Q: What does r²SCAN+D4 give for ScSeI in Pmmn?
A: The unit cell volume is 188.3 Å³ and the number of atoms in the cell is 6.